Simulation summary

| compound | space group | functional | phonon entropy at 50 K [J/(mol K)] | phonon entropy at 100 K [J/(mol K)] | phonon entropy at 200 K [J/(mol K)] | phonon entropy at 298 K [J/(mol K)] | phonon entropy at 600 K [J/(mol K)] | phonon entropy at 1000 K [J/(mol K)] |
|---|---|---|---|---|---|---|---|---|
| hexagonal Al1 La3 S7 V1 | #173 | DFT (r2SCAN) | 34 | 112 | 253 | 358 | 556 | 706 |
| trigonal O6 Pd1 Pt1 Te1 | #163 | DFT (r2SCAN) | 9.9 | 39.6 | 104.4 | 162.0 | 294.3 | 403.2 |